Computed values

We ran r²SCAN+rVV10 on Y2GeSb [Cmcm, no. 63] and found that its stiffness matrix element C11 is 132 GPa, its stiffness matrix element C12 is 27.9 GPa, its stiffness matrix element C13 is 75.9 GPa, its stiffness matrix element C22 is 153 GPa, its stiffness matrix element C23 is 15.1 GPa and its stiffness matrix element C33 is 119 GPa.

When a Ge vacancy (V_Ge) in chalcopyrite CdGeAs2 [I-42d, no. 122] (in the growth that favours it most) is calculated with r²SCAN+rVV10 with HSE06 band edges, the defect formation energy E^f for a mid-gap Fermi level is 1.64 eV.

When LiK2F3 [C2/c, no. 15] is calculated with PBEsol, the theoretical E_gap is 5.81 eV.

We ran r2SCAN on MgCu2O4 [Pbcm, no. 57] and found that its average volume of copper atoms by Bader partitioning is 8.5 Å^3, its average volume of magnesium atoms by Bader partitioning is 4.9 Å^3 and its average volume of oxygen atoms by Bader partitioning is 11.6 Å^3.

When NiSrGeSi2 [I4mm, no. 107] is calculated with r2SCAN, the reflectance dip wavelength is 630 nm and the minimum reflectance of the dip is 49 %.

When Hg3SiS2F6 [P-3m1, no. 164] is calculated with r²SCAN+rVV10 (remark: has imaginary modes; without LO-TO splitting), the highest Γ-point phonon frequency is 709 cm⁻¹.

When cubic pyrochlore Os2Ca2O7 is calculated with r2SCAN, the hull distance is 8 meV/atom, the cohesive energy per atom is 5.67 eV per atom, the ρ_calc is 7.07 g/cm³ and the spin-orbit-corrected formation energy per atom is -2.016 eV per atom.

We ran r²SCAN with HSE06 band edges on Mn on the Mg site (Mn_Mg) in WMg3O6 [R-3, no. 148] (remark: further charges may be stable) and found that its luminescence band width at 300 K for capture of an electron by the defect with charge +2 is 0.75 eV.

When Li on the Sr site (Li_Sr) in CaSrO2 [I41/amd, no. 141] is calculated with r²SCAN with HSE06 band edges (remark: further charges may be stable), the zero-phonon line for electron capture in charge state 0 is 4.07 eV, the Franck–Condon shift for electron capture at charge 0 is 0.98 eV, the average phonon energy for electron capture in charge state 0 is 46 meV, the Huang–Rhys factor S (lower bound, electron capture, q = 0) is 21.5, the classical energy barrier to non-radiative electron capture by the defect in charge state 0 is 2.43 eV and the PL peak position for radiative electron capture by the 0 charge state is 3.09 eV.

We ran r2SCAN on SnCdCuAgSe4 [I-4, no. 82] and found that its E_hull (compound itself excluded from the hull) is 2 meV/atom and its cohesive energy per atom is 3.09 eV per atom.

When B on Si's site next to N on O's site in HfSiO4 [I41/amd] is calculated with HSE06, the metastable (+3/+2) thermodynamic transition level above the valence band edge is 2.16 eV, the metastable (+3/+2) thermodynamic transition level below the conduction band edge is 5.08 eV, the metastable (0/-1) thermodynamic transition level above the valence band edge is 2.47 eV and the metastable (0/-1) thermodynamic transition level below the conduction band edge is 4.77 eV.

We ran r2SCAN on TlHg4Y5 [P4/mmm, no. 123] and found that its average volume per atom is 25.8 Å³/atom.

When RuP3 [P-1, no. 2] (at 600 K) is calculated with r2SCAN, the phonon thermal conductivity in the a direction inside one 100 nm grain is 9.4 W/(m·K), the intragranular κ_lat along the b axis (grain size 100 nm) is 8.9 W/(m·K) and the c-axis κph within one 100 nm crystallite is 8.2 W/(m·K).

We ran r2SCAN on HfGeO4 [I41/amd, no. 141] and found that its effective mass of electrons is 0.49 m_e.

We ran r2SCAN on Ru4Mg17Y2 [I-42m, no. 121] and found that its density of states at the Fermi level is 0.51 per eV per atom.

When Cu2CdCl4 [P-42m] is calculated with HSE06, the theoretical direct gap Eg^dir is 2.47 eV and the theoretical band gap in the presence of spin-orbit coupling is 2.42 eV.

When Ni on the Sn site (Ni_Sn) in stannite SnCdCu2S4 [I-42m, no. 121] (in the growth that favours it most) is calculated with r²SCAN with HSE06 band edges, the defect formation energy E^f for a mid-gap Fermi level is 1.11 eV.

When SnHgAg2Te4 [I-4, no. 82] is calculated with HSE06, the theoretical direct gap Eg^dir is 0.50 eV and the theoretical band gap in the presence of spin-orbit coupling is 0.24 eV.

We ran r2SCAN on NaNiIO6 [P312] (remark: signs depend on the cell's orientation) and found that its piezoelectric coefficient d14 is -0.2 pC/N and its piezoelectric coefficient d22 is -1.8 pC/N.

We ran r2SCAN on amorphous Zn62Hf28Al10 oxide (remark: a learned potential made the glass) and found that its static relative permittivity is 14.062.

We ran r²SCAN+SOC on mobile electrons in AgRhS2O8 [C2/m, no. 12] and found that its maximum power factor per unit relaxation time (PF/τ) at 300 K is 23 ×10¹⁰ W/(m K² s), its maximum power factor per unit relaxation time (PF/τ) at 600 K is 39 ×10¹⁰ W/(m K² s) and its maximum power factor per unit relaxation time (PF/τ) at 900 K is 44 ×10¹⁰ W/(m K² s).

When Rh6Ti5Ge [P2/m, no. 10] is calculated with r2SCAN, the shear elastic modulus is 80.4 GPa, the Young's modulus is 214 GPa, the Poisson's coefficient ν is 0.33, the ρ_calc is 8.86 g/cm³, the modulus of hydrostatic compression is 208 GPa and the universal anisotropic index is 0.31.

We ran r²SCAN+rVV10 on PaAgRbSe3 [Cmcm, no. 63] and found that its band center ε_5f − E_VBM of occupied Pa states is -0.97 eV, its n(Se 4p) per atom summed over filled states is 4.6 and its band center ε_4p − E_VBM of occupied Se states is -3.15 eV.

We ran r²SCAN+rVV10 on NbNi2Te3 [P21/m] and found that its interlayer d-spacing of the bulk is 6.88 Å and its minimum interlayer atom–atom distance is 3.86 Å.

When MnNa3K3Cl8 [R-3m, no. 166] is calculated with r²SCAN+U+rVV10, the E_form is -2.05 eV per atom.

When Ni2Fe4GeSi [P-4m2, no. 115] is calculated with HSE06, the theoretical Eg (one spin channel) is 0.85 eV.

When TaTi5O12 [C2/m, no. 12] is calculated with r²SCAN+U, the total spin moment M_spin with spin–orbit coupling (SOC) is 1.00 μB per formula unit.

We ran LDA on Pd(111) surface [Fm-3m, no. 225] (8.9 Å film) and found that its N(E) within ~0.2 eV of EF is 2.434 states/eV per atom.

We ran r2SCAN on Ca2NCl [R-3m] and found that its vibrational Helmholtz free energy at 50 K is 44 meV/atom, its vibrational Helmholtz free energy at 100 K is 43 meV/atom, its vibrational Helmholtz free energy at 200 K is 30 meV/atom, its vibrational Helmholtz free energy at 298 K is 9 meV/atom, its vibrational Helmholtz free energy at 600 K is -99 meV/atom and its vibrational Helmholtz free energy at 1000 K is -299 meV/atom.

We ran r2SCAN on Al2Bi2SrO7 [R32, no. 155] and found that its E_form is -2.42 eV per atom.

When BAsO3 [Pna21] is calculated with G0W0@r²SCAN (with r²SCAN's spin-orbit coupling added), the theoretical minimum direct band gap (G0W0+SOC) is 8.15 eV and the theoretical minimum direct gap minus fundamental gap from G0W0 with spin-orbit coupling is 0.19 eV.

When MgAl2Se2S2 [R-3m] (at 600 K) is calculated with r²SCAN+rVV10, the 100 × F_cubic/F_harmonic at classical thermal displacements is 24, the 100 × τ_4ph⁻¹/τ_total⁻¹ for heat-carrying modes is 13 and the percentage of lattice thermal conductivity from wave-like tunnelling is 2.